CuAl [#221] by EAM (force field) → unit cell volume (Z = 1) 27.99 Å³, volume per atom 13.99 Å³